Simulation summary

Crystal & Symmetry & Theory & Result \\
\hline
WMo7 & P2/m & PBE & volume of the unit cell 126.5 Å³; number of formula units Z 1 \\
skutterudite LaRu4Sb12 & - & RPBE & unit cell volume 845.2 Å³; number of formula units Z 2; volume per atom 24.86 Å³ \\